Q: What does a fit to the RPA's screening (on r2SCAN's bands) give for GeBrF (P2_1/c)?
A: The inverse screening radius is 1.20 Å⁻¹.

Q: What does a fit to the RPA's screening (on r2SCAN's bands) give for Cd2CaAs2 (P-3m1)?
A: The inverse screening radius is 1.22 Å⁻¹.

Task: estimate the a fit to the RPA's screening (on r2SCAN's bands) result for Mg9Se8I2 (P-3m1).
Answer: inverse screening radius 1.22 Å⁻¹

Task: estimate the a fit to the RPA's screening (on r2SCAN's bands) result for KCuSe (P63/mmc).
Answer: inverse screening radius 1.20 Å⁻¹